Calculated properties

Formula	Space group	System	Functional	Result
Al4C2.875Si0.125	R-3m	random alloy	HSE06 hybrid DFT	calculated band gap 1.48 eV
CsRbHBr₃	Cmcm, no. 63	-	r²SCAN+rVV10	mean Bader charge (Cs) 0.85 e; mean Bader charge (Rb) 0.85 e; mean Bader charge (H) 0.27 e; mean Bader charge (Br) -0.66 e
NaPu₂F₇	R3̄m, no. 166	-	r2SCAN meta-GGA	distance to the next valence band of its spin 0.00 eV
KGdTe₄	P4/nbm, no. 125	-	r²SCAN+rVV10	net magnetic moment 0.00 μB/atom
Na₃Ba₃Sb₂As	P6̄2m, no. 189	-	r²SCAN+rVV10	energy above hull 15 meV/atom; cohesive energy 3.14 eV/atom; density 4.41 g/cm³; formation energy with spin-orbit coupling -1.059 eV/atom
Rb₂LiRhH₆	P3̄m1, no. 164	-	r2SCAN meta-GGA	hole mass (in the ab plane) 48 m_e; hole mass (along c) 48 m_e
ilmenite-type CdGeO₃	-	-	r2SCAN meta-GGA	elastic constant (C15) 15.1 GPa
GaSiS₃	P3̄1m, no. 162	at 300 kelvin	r²SCAN+rVV10	lattice thermal conductivity within one 100 nm grain (a) 3.1 W/(m K); lattice thermal conductivity within one 100 nm grain (b) 3.1 W/(m K); lattice thermal conductivity within one 100 nm grain (c) 0.82 W/(m K)
Heusler Ni₂HfGa	-	-	r2SCAN meta-GGA	interband ε2 (3 eV) 12; interband ε2 (5 eV) 15
V₃MnRh₆	P2₁/m, no. 11	-	r2SCAN meta-GGA	nearest neighbours (V–Rh) 2.57 Å; nearest neighbours (Mn–Rh) 2.63 Å; nearest neighbours (Rh–Rh) 2.64 Å
Pb₅Zn₅Se₈Te₂	P1, no. 1	S substituting for Se (S_{Se}) (site 8 of 8), 1/16 substitution	HSE06 hybrid DFT	calculated widest gap near the Fermi level 1.341 eV; calculated gap between filled and empty levels 1.341 eV
TiW3O8	Pm	temperature: 300, grain: 50	r²SCAN+U	lattice thermal conductivity along c at 300 K by the Boltzmann equation in r2SCAN+U 7.00 W/(m K); share of the lattice thermal conductivity in r2SCAN+U at 300 K that is left in grains of 50 nm 40 %
BaAl₄O₇(311̄)	C2/c, no. 15	O (out of AlO) termination above half a layer of O, Al (out of AlO) and O, from the bulk band edges	r2SCAN meta-GGA	surface electron affinity 2.74 eV
hexagonal BN(0001)/hexagonal Na₃Sb(0001) stack	-	-	r²SCAN+rVV10 with HSE06 band edges	valence offset (film less substrate) -4.16 eV; conduction offset (film less substrate) 0.47 eV
PdPtSi	P4/nmm, no. 129	-	MACE-MPA-0 (machine-learned potential)	elastic constant C44 9.59 GPa; highest zone-centre vibration of the computed cell 457.4 cm⁻¹; Poisson's ratio (Hill average) 0.427
IrAl₃	P6₃/mmc, no. 194	wavelength: 633, thickness: 10	r2SCAN meta-GGA	least plasma energy over polarisations 3.33 eV; ratio of the second-greatest to the greatest of the three principal plasma energies 0.93; reflectance at 633 nm 38 %; plasmonic quality −ε1/ε2 at 633 nm 0.00; lightness L* 68; redness a* 0.00
Ba2HTeO6	P1	-	r2SCAN meta-GGA	net magnetic moment 0.00 μB/atom
UCo4B4	P42/nmc	-	r2SCAN meta-GGA	sizes of spin moments (with spin-orbit coupling, U) 1.27 μB; net spin moment (with spin-orbit coupling) 1.35 μB per formula unit
Pd₅Au₄In	P4/mmm, no. 123	-	r2SCAN meta-GGA	permittivity at 633 nm (ε1) -9.9; permittivity at 633 nm (ε2) 16
CdZnTeSe	R3m	-	r²SCAN with the gap of HSE06, with independent particles	highest principal long-wave refractive index 2.60; energy of the single oscillator that stands for its dispersion 4.9 eV
NbRh3	Pm-3m	-	DFT (PBE)	formation energy -0.53 eV/atom
Ru(Se2O5)(SeO4)	Cc	-	r2SCAN meta-GGA	shear modulus 20.4 GPa; Young's modulus 51.6 GPa; Poisson ratio 0.27; density 4.07 g/cm³; hydrostatic bulk modulus 35.5 GPa; universal anisotropy index 2.0
PtRuO₄	I4₁md, no. 109	-	r2SCAN meta-GGA	hole mass (in the ab plane) 1.5 m_e; hole mass (along c) 1.4 m_e
Ti₅Mo	P1̄, no. 2	-	r2SCAN meta-GGA	states at the Fermi level 1.10 per eV per atom
C₁₇H₁₈BrO₂P	P1̄, no. 2	-	r²SCAN+rVV10	electron mass (at 18° from [111]) 2.9 m_e; electron mass (at 4° from [1−10]) 5.4 m_e; electron mass (at 22° from [110]) 6.6 m_e
Tl₂AsBi	I4̄2d, no. 122	-	HSE06 hybrid DFT	density of states within about 0.2 eV of the Fermi level 0.067 states/eV per atom
ZnSe	R3m, no. 160	-	r2SCAN meta-GGA	electron Frohlich coupling 0.379; electron polaron binding 12 meV; electron polaron mass 0.14 m_e; hole Frohlich coupling 0.858; hole polaron binding 27 meV; hole polaron mass 0.92 m_e
Ag₂SnF₆	P4₂/mnm, no. 136	electron carriers	r²SCAN with spin–orbit coupling	Seebeck coefficient at 900 K (doping 1e+18 per cm³) -550 μV/K; Seebeck coefficient at 900 K (doping 1e+19 per cm³) -354 μV/K; Seebeck coefficient at 900 K (doping 1e+20 per cm³) -170 μV/K
Mg₂WMoO₆	P2₁/c, no. 14	-	r²SCAN+U	bulk modulus 192 GPa
AgCdF4	I4/mcm	-	r2SCAN meta-GGA	largest spin moment within a sphere 0.58 μB; best other order less best altermagnet -5.2 meV per magnetic atom
Ti₃PtN	I4/mcm, no. 140	-	r2SCAN meta-GGA	volume 13.6 Å³/atom
Ca4AsSbO	I4mm	+1.6% biaxial strain in the (100) plane, other dimensions held	DFT (PBEsol)	lowest optical phonon at the zone centre (negative if imaginary) 84.39 cm⁻¹